{"compound": "CeTa3O9", "space_group": "C2/m, monoclinic", "method": "r²SCAN+U", "cell volume [Å³]": 626.1, "number of formula units Z": 4}
{"compound": "wurtzite boron monophosphide", "method": "DFT (PBEsol)", "cell volume (Z = 2) [Å³]": 46.17, "volume per atom [Å³]": 11.54}
{"compound": "Ru2Be3", "space_group": "P4/mbm, tetragonal", "method": "r2SCAN meta-GGA", "cell volume [Å³]": 99.40, "number of formula units Z": 2}
{"compound": "Cd2HgS2Te", "space_group": "P3m1, trigonal", "method": "PET-OMAD-S (machine-learned potential)", "cell volume (6 atoms) [Å³]": 166.8}